Calculated properties

When rhombohedral SrCu (space group R3̄m, rhombohedral) is calculated with r2SCAN+rVV10, the relaxation strain of the exfoliated layer is 0.2 %, the centre-to-centre layer separation in the crystal is 7.74 Å and the shortest interlayer contact is 4.50 Å.